First-principles data

Crystal, Space group, measured, Theory, Result
PdCl2 (palladous chloride), P6/m, "PdCl2 (orthorhombic, Pnnm): density 4 g/cm³ (291 K); PdCl2 (phase not stated): cohesive energy 2.83 eV per atom (heats of formation)", PBE, crystallographic density Dx 2.64 g/cm^3; energy relative to the most stable decomposition products 17 meV/atom; cohesive energy per atom 2.71 eV atom⁻¹
K2SnF6 (dipotassium hexafluorostannate), Fm-3m, -, r2SCAN, crystallographic density Dx 3.484 g/cm^3; average distance from each atom to its closest neighbor 2.197 Å; cell length a 8.400 Å; avg. NN distance at the Sn site (6 neighbors) 1.975 Å
Mg2NiRh, Fm-3m, -, r2SCAN, crystallographic density Dx 6.15 g/cm^3; energy relative to the most stable decomposition products 18 meV/atom; cohesive energy per atom 3.70 eV atom⁻¹; N(EF) 0.43 per eV per atom
Ca2ScCSb, P4/mmm, -, r2SCAN+rVV10, crystallographic density Dx 3.89 g/cm^3; cohesive energy per atom 4.54 eV atom⁻¹; N(EF) 0.10 per eV per atom
Y5C3, R-3m, -, r2SCAN+rVV10, crystallographic density Dx 4.62 g/cm^3; energy relative to the most stable decomposition products 14 meV/atom; cohesive energy per atom 6.03 eV atom⁻¹; N(EF) 0.35 per eV per atom
Nb2O5 (diniobium pentoxide), C2, "Nb2O5 (phase not stated): density 4.55 g/cm³, cohesive energy 6.79 eV per atom", r2SCAN, crystallographic density Dx 4.58 g/cm^3; energy relative to the most stable decomposition products 5 meV/atom; cohesive energy per atom 6.75 eV atom⁻¹
Zn3CrTe4, I213, -, r2SCAN, crystallographic density Dx 5.42 g/cm^3; energy relative to the most stable decomposition products 78 meV/atom; cohesive energy per atom 2.57 eV atom⁻¹; N(EF) 0.26 per eV per atom
TaBe4C3, R-3m, -, r2SCAN, crystallographic density Dx 6.65 g/cm^3; energy relative to the most stable decomposition products 16 meV/atom; cohesive energy per atom 6.12 eV atom⁻¹; N(EF) 0.09 per eV per atom
GdLuSc2Al4, P4/mmm, -, r2SCAN, crystallographic density Dx 5.28 g/cm^3; energy relative to the most stable decomposition products 30 meV/atom; cohesive energy per atom 4.28 eV atom⁻¹; N(EF) 0.38 per eV per atom
Sc3Pt3Al2Si, P-62m, -, r2SCAN, crystallographic density Dx 8.78 g/cm^3; energy relative to the most stable decomposition products 193 meV/atom; cohesive energy per atom 5.61 eV atom⁻¹; N(EF) 0.46 per eV per atom
cubic K2TeBr6, Fm-3m, -, r2SCAN+rVV10, crystallographic density Dx 3.80 g/cm^3; energy relative to the most stable decomposition products 23 meV/atom; cohesive energy per atom 2.60 eV atom⁻¹
δ-zirconium(II) hydride, Fm-3m, ZrH2 (phase not stated): density 5.6 g/cm³ (tetragonal), r2SCAN, crystallographic density Dx 5.61 g/cm^3; energy relative to the most stable decomposition products 10 meV/atom; N(EF) 0.51 per eV per atom
KNaBe2F6, Cm, -, r2SCAN+rVV10, crystallographic density Dx 2.46 g/cm^3; energy relative to the most stable decomposition products 40 meV/atom; cohesive energy per atom 4.86 eV atom⁻¹
LiNiVO4 (lithium nickel vanadate), Imma, "LiNiVO4 (spinel, Fd-3m): density 4.328 g/cm³ (X-ray density)", r2SCAN+U, crystallographic density Dx 4.36 g/cm^3
Mg2Ni3Si Laves phase, -, -, r2SCAN, crystallographic density Dx 5.41 g/cm^3; energy relative to the most stable decomposition products -35 meV/atom; cohesive energy per atom 4.12 eV atom⁻¹; N(EF) 0.37 per eV per atom
ScIn8, I4/mmm, -, r2SCAN, crystallographic density Dx 7.17 g/cm^3; energy relative to the most stable decomposition products 90 meV/atom; cohesive energy per atom 2.67 eV atom⁻¹; N(EF) 0.53 per eV per atom